Calculated properties

crystal; symmetry; theory; spectral width of the indefinite-permittivity range [eV]; mean imaginary part of the interband dielectric function from 800 to 2500 nm
Mg3Rh2Pd; P4/mmm, #123; r²SCAN; 0.00; 27
YSc5Mg6; Immm, #71; r²SCAN; 0.00; 21
Ni3InGe2; P6/mmm, #191; r²SCAN; 0.00; 35
CaMgPd; Pnma, #62; r²SCAN; 0.00; 38